Calculated properties

Formula  Space group  Case  Method  Remark  Result
TaTi2  Cmmm  -  LDA  -  calculated band-gap energy 0.00 eV
Rb2S2  P-62m  -  r2SCAN and r2SCAN+rVV10  -  static dielectric constant 5.3
α-strontium phosphate  R-3m, no. 166  conduction electrons  r2SCAN + SOC  -  max. power factor/τ (Seebeck magnitude ≥ 100 μV/K, T = 300 K) 11 ×10¹⁰ W/(m K² s)
HfRuGa2  Cmcm, no. 63  -  PBEsol  -  density of states within about 0.2 eV of the Fermi energy 0.697 states/eV per atom
TiNbO4  Cm, no. 8  -  r2SCAN  doubtful: the average over energy may be far from the value at the Fermi level itself, and can even change the other way  density of states within about 0.4 eV of the Fermi energy 0.480 states/eV per atom
Cu3AuIn  Imma, no. 74  -  r2SCAN  -  g(EF) 0.26 per eV per atom
SrPd2GaSn  P4/nmm  -  r2SCAN  -  spectral width of the hyperbolic regime 0.00 eV; mean imaginary part of the interband dielectric function from 800 to 2500 nm 35
Mg2InSbN4  Pmn21, no. 31  silicon replacing antimony (Si_Sb)  r2SCAN with HSE06 band edges  -  0–0 transition energy for electron capture starting from charge state 0 1.19 eV; reorganization energy for electron capture by the q = 0 defect 0.52 eV; average phonon energy ⟨ħω⟩ for electron trapping at a defect of charge 0 67 meV; lower bound to the Huang-Rhys S factor for electron capture at a centre in charge state 0 7.8; classical NMP barrier (e⁻ capture, initial charge state 0) 0.22 eV; photoluminescence peak energy for radiative recombination of a conduction-band electron with the defect in charge state 0 0.67 eV
CaSbF5  Cc  -  r2SCAN  -  energy above the convex hull 61 meV atom⁻¹; cohesion energy 4.46 eV per atom; density ρ 3.67 g/cm³; E_form (SOC) -3.169 eV per atom
CaGa2S4 (calcium thiogallate)  Fddd, no. 70  gallium monovacancy (V_Ga), Wyckoff position 32h (0.09, 0.3, 0.25), at the chemical potential limit most favourable to the defect  r2SCAN with HSE06 band edges  further charges may be stable  formation energy for EF in the middle of the band gap 1.92 eV
CdAs2  I4122  holes  HSE06 + SOC  -  900 K Seebeck coefficient when doped to 1e+18 carriers per cubic centimeter 580 μV K⁻¹; 900 K Seebeck coefficient when doped to 1e+19 carriers per cubic centimeter 482 μV K⁻¹; 900 K Seebeck coefficient when doped to 1e+20 carriers per cubic centimeter 288 μV K⁻¹; 900 K Seebeck coefficient when doped to 1e+21 carriers per cubic centimeter 112 μV K⁻¹
Ba3WO6 (tribarium tungstate)  P-1, no. 2  -  r2SCAN  -  principal EFG component Vzz at the W site 4.89 ×10²¹ V/m²; tungsten electric field gradient (EFG) asymmetry parameter 0.35